Simulation summary

## MgAu3Cu in C2/c
DFT-PBEsol results
density of states N(E) averaged over approximately EF ± 0.4 eV: 0.294 states/eV per atom

## trigonal Sr₃RuFe₂O₉ in P3̄m1, No. 164
DFT (LDA) results
density of states N(E) averaged over approximately EF ± 0.4 eV: 0.501 states/eV per atom
spin polarization ratio near the Fermi energy: 18.33 %
largest atomic spin magnetic moment: 2.777 Bohr magnetons